[r²SCAN+rVV10] Ba2Mg2Sb2O (P63/mmc): m* of holes parallel to the (001) plane = 0.44 m₀, effective mass of holes in the c direction = 1.2 m₀
[HSE06] trigonal BaCa2MgSi2O8 (P-3), Ca 2p3/2 core level: electron binding energy with the valence band edge Ev taken as zero = 343.14 eV
[r2SCAN] tetragonal manganese nickel germanide (MnNi15Ge4) (P4/mmm): cell volume per atom = 11.1 Å³ per atom
[HSE06] trigonal indium aluminum arsenide (In5AlAs6) (P3m1): theoretical lowest direct band-gap energy E_dir = 0.698 eV
[r2SCAN] cubic Li2AuBi intermetallic (F-43m): 5d-projected local density of states at the Fermi level per eV per gold atom = 0.031, 6s-projected local density of states at the Fermi level per eV per bismuth atom = 0.029, 6p-projected local density of states at the Fermi level per eV per bismuth atom = 0.19
[HSE06] orthorhombic ordered BaAg2ZnSi0.5Ge0.5 (Pmm2), periodic 1/1 multilayer: theoretical band-gap energy = 0.00 eV
[r²SCAN+rVV10 with HSE06 band edges] monoclinic sodium thulium indium selenide (Na3Tm2InSe6) (C2/m), Na monovacancy, 4g site at (0, 0.33, 0), under growth conditions most favorable to the defect (remark: further charges may be stable): defect formation energy of the +1 charge state for EF at the valence band edge = 1.37 eV, defect formation energy of the 0 charge state for EF at the valence band edge = 1.15 eV, defect formation energy of the -1 charge state for EF at the valence band edge = 1.42 eV
[r2SCAN] cubic gadolinium nickel oxide (GdNi7O12) (Im-3): formation enthalpy = -1.39 eV atom⁻¹